First-principles data

With PBE, we obtain for Na3ClI2 (space group P-3m1) a unit cell volume (6 atoms) of 183.3 Å³.